formula	space group	case	theory	remark	result
Ag2CdGeS4	Pmn21	at 300 K	DFT-r2SCAN	-	lattice thermal conductivity 0.74 W/(m K); isotopically pure lattice thermal conductivity 0.75 W/(m K); lattice thermal conductivity in 100 nm grains 0.55 W/(m K); lattice thermal diffusivity 0.45 mm²/s; isochoric heat capacity 1.66 MJ/(m³ K); heat capacity weighted anharmonic linewidth percent of frequency 4.6
BaSn$_{2}$F$_{11}$	Cmmm	-	DFT-r2SCAN	-	elastic constant (C11) 109 GPa; elastic constant (C12) 34.4 GPa; elastic constant (C13) 19.5 GPa; elastic constant (C22) 58.7 GPa; elastic constant (C23) 32.5 GPa; elastic constant (C33) 52.1 GPa
BaZnSiO$_{4}$	Cm	-	DFT-r2SCAN	-	formation energy -2.72 eV/atom
Ni3Ag	Pm-3m	-	SevenNet-0 (machine-learned potential)	-	longitudinal speed of sound in a polycrystal 4.825 km/s; transverse speed of sound in a polycrystal 2.177 km/s; elastic Debye temperature 314.3 K
beta-Ga$_{2}$O$_{3}$	-	In dopant on a Ga site complexed with a N dopant on an O site	DFT-HSE06	In_Ga–N_O(+5) can rearrange into a lower defect; the host may rearrange around In_Ga–N_O(+5); In_Ga–N_O(+5) may not be converged	binding energy (positive if they attract) (Fermi level at the host's own trapped hole's level) -1.51 eV
CdInAsS	R3m	holes	HSE06 + spin-orbit coupling	-	Seebeck coefficient at 600 K (doping 1e+18 per cm³) 496 μV/K; Seebeck coefficient at 600 K (doping 1e+19 per cm³) 305 μV/K; Seebeck coefficient at 600 K (doping 1e+20 per cm³) 153 μV/K; Seebeck coefficient at 600 K (doping 1e+21 per cm³) 64 μV/K
TiTaMnIr	-	(110) film, thickness ~9 Å, Pd replacing the outermost Ir atoms	HISS	-	work function 4.59 eV
K$_{2}$TlAuCl$_{6}$	P$\bar{1}$	-	DFT-HSE06	-	calculated least direct gap 1.81 eV; calculated band gap with spin-orbit coupling 1.19 eV; calculated least direct gap with spin-orbit coupling 1.70 eV